{"formula": "In₂Te₅ (indium telluride)", "sg": "C2/m, #12", "case": "ε_[010] = +2.25%, uniaxial", "xc": "r²SCAN+D3(BJ)", "lowest optical-branch frequency at the BZ center (negative for an imaginary mode) [cm-1]": 18.77}
{"formula": "AsCo₄Ge₃La₂", "sg": "Amm2, #38", "xc": "MACE-MPA-0 (machine-learned potential)", "lowest optical-branch frequency at the BZ center (negative for an imaginary mode) [cm-1]": 79.32}
{"formula": "CdHg₅Te₆ (cadmium mercury telluride)", "sg": "P3m1, #156", "case": "ε_[0001] = +0.8%, uniaxial", "xc": "GGA-PBEsol", "lowest optical-branch frequency at the BZ center (negative for an imaginary mode) [cm-1]": 15.05}
{"formula": "intermetallic TaMoCoPt", "sg": "Pmmm, #47", "xc": "r²SCAN", "lowest optical-branch frequency at the BZ center (negative for an imaginary mode) [cm-1]": 123.3}